Task: estimate the r²SCAN result for MnCoAl2 (space group I4/mmm, No. 139).
Answer: modulus of rigidity (G) 84 GPa and elastic modulus 210 GPa

Q: What does r²SCAN give for FePdPt6 (space group P4/mmm, No. 123)?
A: The modulus of rigidity (G) is 83.0 GPa, the elastic modulus is 224 GPa, the Poisson's ratio (μ) is 0.35, the ρ_calc is 18.6 g cm⁻³, the inverse volume compressibility is 247 GPa and the A^U is 0.44.

Q: What does r²SCAN+rVV10 give for LiMgGaTe3 (space group I-42d, No. 122)?
A: The modulus of rigidity (G) is 14 GPa and the elastic modulus is 36 GPa.

Q: What does r²SCAN give for MnPt6Au (space group P4/mmm, No. 123)?
A: The modulus of rigidity (G) is 69.6 GPa, the elastic modulus is 190 GPa, the Poisson's ratio (μ) is 0.36, the ρ_calc is 19.2 g cm⁻³, the inverse volume compressibility is 231 GPa and the A^U is 0.48.

Task: estimate the r²SCAN result for TiNbCr (space group Imma, No. 74).
Answer: modulus of rigidity (G) 44.2 GPa, elastic modulus 118 GPa, Poisson's ratio (μ) 0.33, ρ_calc 6.49 g cm⁻³, inverse volume compressibility 116 GPa and A^U 0.38

Q: What does r²SCAN give for TiPt12Ga3 (space group P4/mmm, No. 123)?
A: The modulus of rigidity (G) is 85.3 GPa, the elastic modulus is 229 GPa, the Poisson's ratio (μ) is 0.34, the ρ_calc is 18 g cm⁻³, the inverse volume compressibility is 242 GPa and the A^U is 0.15.

Task: estimate the r²SCAN result for TiVN2 (space group C2/c).
Answer: modulus of rigidity (G) 193 GPa and elastic modulus 469 GPa

Task: estimate the r²SCAN result for Ir2CuGe (space group Fm-3m, No. 225).
Answer: modulus of rigidity (G) 83.0 GPa, elastic modulus 225 GPa, Poisson's ratio (μ) 0.36, ρ_calc 16.2 g cm⁻³, inverse volume compressibility 263 GPa and A^U 0.07

Q: What does r²SCAN+rVV10 give for CsCuNpS3 (space group Cmcm, No. 63)?
A: The modulus of rigidity (G) is 25.6 GPa, the elastic modulus is 63.0 GPa, the Poisson's ratio (μ) is 0.23, the ρ_calc is 5.67 g cm⁻³, the inverse volume compressibility is 36.6 GPa and the A^U is 1.0.

Q: What does r²SCAN+rVV10 give for ScGe3Te6 (space group P21/m)?
A: The modulus of rigidity (G) is 15 GPa and the elastic modulus is 37 GPa.

Q: What does r²SCAN+rVV10 give for Rb2AgTaS4 (space group Fddd, No. 70)?
A: The modulus of rigidity (G) is 9.6 GPa, the elastic modulus is 24.9 GPa, the Poisson's ratio (μ) is 0.29, the ρ_calc is 4.21 g cm⁻³, the inverse volume compressibility is 19.1 GPa and the A^U is 1.5.

Q: What does r²SCAN+U give for ZnMn11O16 (space group C222, No. 21)?
A: The modulus of rigidity (G) is 52.7 GPa, the elastic modulus is 141 GPa, the Poisson's ratio (μ) is 0.34, the ρ_calc is 4.90 g cm⁻³, the inverse volume compressibility is 143 GPa and the A^U is 0.93.